Computed values

Formula & Symmetry & Case & Functional & Remark & Result \\
\hline
Sr7In3O2 & I4/mmm & - & r²SCAN & - & shear modulus 12 GPa; E 31 GPa \\
EuNiIn2 & Cmcm & - & r²SCAN & - & CIE L* 76; redness (a*) -1; b* (CIELAB color) 0.00; C* value in CIELAB color space 1 \\
Cs2Cd2SnTe4 & C2/m & 119Sn Mössbauer spectrum & r2SCAN+rVV10 & - & tin isomer shift referenced to SnO2 or CaSnO3 3.80 mm/s; ΔEQ(Sn) -0.87 mm/s; principal component of the electric field gradient at the tin site 10.5 ×10²¹ V/m²; asymmetry parameter η of the Sn EFG tensor 0.02 \\
orthorhombic BaTiO3(100)/InSe(0001) (P6_3/mmc) interface & - & - & r2SCAN+rVV10 with HSE06 band edges & - & valence band offset of BaTiO3 with respect to InSe -1.64 eV; conduction band offset of BaTiO3 with respect to InSe 0.755 eV \\
Ruddlesden–Popper SrTb2Fe2O7 & - & - & r2SCAN+U & 4f levels left out; 4f moments left out & band gap pressure coefficient -1.1 meV/GPa; computed bandgap volume deformation potential αV 0.19 eV; computed direct-gap volume deformation potential aV 0.07 eV; d ln μ/d ln V of the magnetic moment μ 0.10; B 166 GPa \\
RbKPdBr4 & Pmmm & +2.25% shear strain between [001] and [100] & PBEsol & - & minimum optical phonon frequency ω_min at the Γ point (imaginary modes negative) 47.96 1/cm \\
Ba2CuAg & Pmc2_1 & - & r²SCAN & - & width of the hyperbolic region 0.00 eV; mean imaginary part of the interband dielectric function from 800 to 2500 nm 32 \\
Co(SO4)F & P-1 & - & GW (G0W0 from r2SCAN) & - & computed smallest valence-to-conduction band separation at the same k-point 1.93 eV; computed fundamental gap including spin–orbit effects 1.92 eV; Z factor at the valence band edge 0.59; QP renormalization factor Z_CBM 0.55 \\